Compound, Space group, Functional, Result
MgZnTeSe, P3m1, DFT-r2SCAN, unit cell volume (4 atoms) 110.6 Å³
Fe7Ni5, "Cmmm, no. 65", DFT-r2SCAN, conventional cell volume 274.1 Å³; number of atoms in the cell 24
Sc2NiSb, Amm2, MACE-MPA-0 (machine-learned potential), unit cell volume 160.6 Å³; number of atoms in the cell 8
Ta2Si3Ge, "Amm2, no. 38", DFT-r2SCAN, unit-cell volume (12 atoms) 178.8 Å³; volume per atom 14.90 Å³
EuRhCu4, "P-6m2, no. 187", DFT-r2SCAN, unit cell volume (6 atoms) 92.46 Å³; volume per atom 15.41 Å³
Li3Ga3Ge, "P-4m2, no. 115", DFT-r2SCAN, unit-cell volume 112.5 Å³; number of formula units Z 1
PtSi2O6, P-1, r2SCAN+rVV10, cell volume V 713.3 Å³; number of formula units Z 6
CuPd, "P3m1, no. 156", DFT (LDA), volume of the unit cell 51.03 Å³; number of atoms in the cell 4
CsNiS2, "Immm, no. 71", r2SCAN+rVV10, volume of the unit cell (16 atoms) 436.2 Å³
Zr2Se, "Cmcm, no. 63", HSEsol, unit cell volume 253.4 Å³; number of atoms in the cell 12
ZrTa2W, "P4/mmm, no. 123", vdW-DF-cx, cell volume 73.03 Å³; number of formula units Z 1
Ti3Nb2Au, "P4/mmm, no. 123", BEEF-vdW, unit cell volume 104.5 Å³; number of formula units Z 1
Cs2RbYF6, "Fm-3m, no. 225", DFT-r2SCAN, unit-cell volume 899.2 Å³; number of formula units Z 4
LiPdF3, "R3c, no. 161", DFT-HSE06, "unit cell volume (hexagonal axes, Z = 6) 366.3 Å³"
VFe6Si, "P4/mmm, no. 123", DFT-r2SCAN, unit-cell volume (8 atoms) 92.56 Å³
RbNpS3, "Pm-3m, no. 221", r2SCAN+rVV10, unit-cell volume 138.2 Å³; number of formula units Z 1
Sn3SiO8, "P2/m, no. 10", DFT-PBEsol, volume of the conventional unit cell (12 atoms) 132.6 Å³; volume per atom 11.05 Å³
TaSiAs, P4/nmm, r2SCAN+rVV10, unit-cell volume (Z = 2) 95.82 Å³
V4ZnCuC2, "P-6m2, no. 187", WC, unit-cell volume 92.02 Å³; number of atoms in the cell 8
Mo10AlSn, C2/m, r2SCAN+D3(BJ)-ATM, cell volume (Z = 2) 378.1 Å³
Sc2Pd2Sn, "P4/mbm, no. 127", DFT-r2SCAN, unit-cell volume 190.7 Å³; number of atoms in the cell 10; volume per atom 19.07 Å³
MgZr2N, "R-3m, no. 166", DFT-PBEsol, unit cell volume (hexagonal axes) 211.6 Å³; number of atoms in the cell 12
AgTl2AlF6, "Fm-3m, no. 225", rMS-RPBEl, volume of the conventional unit cell (40 atoms) 664.3 Å³
oP10-iron tetraboride, -, DFT-PBEsol, cell volume 70.20 Å³; number of atoms in the cell 10